First-principles data

According to MVS, cadmium replacing copper (CdCu) in double perovskite Sr2IrCuO6 (1 out of 5) (remark: not the ground state; doubtful) has a density of electronic states g(E) within roughly 0.4 eV on either side of the Fermi level of 0.117 states/eV per atom, a spin polarization P close to the Fermi level of 29.93 %, a total magnetic moment per cell of 11 μ_B and a largest local spin magnetic moment μ_spin of 1.578 μ_B.